Computed values

With r2SCAN+rVV10, we obtain for Sr3GeTe4 (space group Pmn21) a unit cell volume of 570.9 Å³ and a number of formula units Z of 2.

Calculations on tetragonal HfCoC$_{2}$ (space group No. 129) with r²SCAN yield a unit cell volume of 78.87 Å³ and a number of formula units Z of 2.

Calculations on tetragonal MoPt$_{2}$ (space group No. 139) with GGA-PBEsol yield a unit cell volume of 89.72 Å³, a number of atoms in the cell of 6 and a volume per atom of 14.95 Å³.

Calculations on trigonal LaPdI (space group No. 164) with r2SCAN+rVV10 yield a unit cell volume of 194.3 Å³, a number of atoms in the cell of 6 and a volume per atom of 32.38 Å³.

Calculations on Gd3InO6 (space group Ia-3) with HSE06 yield a unit cell volume of 1208 Å³ and a number of atoms in the cell of 80.

Calculations on rhombohedral CIN (space group No. 160) with LDA yield a unit cell volume (hexagonal axes, Z = 3) of 212.7 Å³.

Calculations on triclinic Cu$_{2}$Mg$_{2}$O$_{5}$ (space group No. 2) with r2SCAN+rVV10 yield a unit cell volume of 175.9 Å³ and a number of formula units Z of 2.

With r²SCAN, we obtain for tetragonal HfTiCN (space group No. 123) a unit cell volume of 43.92 Å³, a number of formula units Z of 1 and a volume per atom of 10.98 Å³.